Simulation summary

Formula	Symmetry	Method	Photovoltaic efficiency limit for an absorber thickness of 100 nm [%]
LuWO4	P2/c	an independent-particle absorption spectrum (r²SCAN+U)	5.6